Simulation summary

* Rb2LaNb2O7 in #63: DFT (r2SCAN) wavelength (dip in reflectance) 640 nm, reflectance (dip in reflectance) 6 %
* Ca3MgN2 in C2/m: r²SCAN+rVV10 wavelength (dip in reflectance) 740 nm, reflectance (dip in reflectance) 13 %
* Nb4CuSi in #124: DFT (r2SCAN) wavelength (dip in reflectance) 700 nm, reflectance (dip in reflectance) 57 %
* MgHf2N3 in #62: DFT (r2SCAN) wavelength (dip in reflectance) 490 nm, reflectance (dip in reflectance) 6 %
* NaAg4Br6 in #38: r²SCAN+rVV10 wavelength (dip in reflectance) 690 nm, reflectance (dip in reflectance) 4 %
* TaRh2Zn in #139: DFT (r2SCAN) wavelength (dip in reflectance) 560 nm, reflectance (dip in reflectance) 42 %
* Pt2TaGa in #194: DFT (r2SCAN) wavelength (dip in reflectance) 680 nm, reflectance (dip in reflectance) 39 %
* Mg2BiN in #166: DFT (r2SCAN) wavelength (dip in reflectance) 550 nm, reflectance (dip in reflectance) 23 %
* Ti2NiN in #63: DFT (r2SCAN) wavelength (dip in reflectance) 660 nm, reflectance (dip in reflectance) 51 %
* Sc3Ga4Ge2 in #189: DFT (r2SCAN) wavelength (dip in reflectance) 480 nm, reflectance (dip in reflectance) 51 %
* TiNi3Pt4 in I4/mmm: DFT (r2SCAN) wavelength (dip in reflectance) 540 nm, reflectance (dip in reflectance) 61 %
* Y3PtAu2 in #123: DFT (r2SCAN) wavelength (dip in reflectance) 390 nm, reflectance (dip in reflectance) 28 %
* Ba2RuCuGa6 in R-3m: DFT (r2SCAN) wavelength (dip in reflectance) 660 nm, reflectance (dip in reflectance) 52 %
* Zn7Ga in #225: DFT (r2SCAN) wavelength (dip in reflectance) 440 nm, reflectance (dip in reflectance) 71 %
* K2NaSnAs2 in Ibam: r²SCAN+rVV10 wavelength (dip in reflectance) 540 nm, reflectance (dip in reflectance) 25 %
* SrAg in #62: DFT (r2SCAN) wavelength (dip in reflectance) 520 nm, reflectance (dip in reflectance) 58 %
* MgAgGa in I4mm: DFT (r2SCAN) wavelength (dip in reflectance) 550 nm, reflectance (dip in reflectance) 64 %
* HfNbCAs in #187: DFT (r2SCAN) wavelength (dip in reflectance) 440 nm, reflectance (dip in reflectance) 41 %
* Y3Au2Zn4 in #12: DFT (r2SCAN) wavelength (dip in reflectance) 410 nm, reflectance (dip in reflectance) 31 %
* RhPd2In6 in #164: DFT (r2SCAN) wavelength (dip in reflectance) 480 nm, reflectance (dip in reflectance) 48 %
* Heusler HoPd2Sn: DFT (r2SCAN) wavelength (dip in reflectance) 440 nm, reflectance (dip in reflectance) 23 %
* ScHf4S8 in #166: DFT (r2SCAN) wavelength (dip in reflectance) 630 nm, reflectance (dip in reflectance) 11 %
* YAuZn11 in #12: DFT (r2SCAN) wavelength (dip in reflectance) 580 nm, reflectance (dip in reflectance) 62 %
* La4MgAl2 in #166: DFT (r2SCAN) wavelength (dip in reflectance) 630 nm, reflectance (dip in reflectance) 54 %
* YAu in #62: DFT (r2SCAN) wavelength (dip in reflectance) 400 nm, reflectance (dip in reflectance) 33 %
* Sc4Bi2N in #139: DFT (r2SCAN) wavelength (dip in reflectance) 540 nm, reflectance (dip in reflectance) 30 %
* Zn8GaAl2 in #12: DFT (r2SCAN) wavelength (dip in reflectance) 540 nm, reflectance (dip in reflectance) 75 %
* Zn3Al13 in #38: DFT (r2SCAN) wavelength (dip in reflectance) 700 nm, reflectance (dip in reflectance) 80 %
* Sc3PdGaAl2Ge2 in #38: DFT (r2SCAN) wavelength (dip in reflectance) 390 nm, reflectance (dip in reflectance) 46 %
* YTi2Si4 in #71: DFT (r2SCAN) wavelength (dip in reflectance) 410 nm, reflectance (dip in reflectance) 42 %
* LaAu9Bi2 in #166: DFT (r2SCAN) wavelength (dip in reflectance) 520 nm, reflectance (dip in reflectance) 50 %
* Y2ScAgN in #123: DFT (r2SCAN) wavelength (dip in reflectance) 660 nm, reflectance (dip in reflectance) 33 %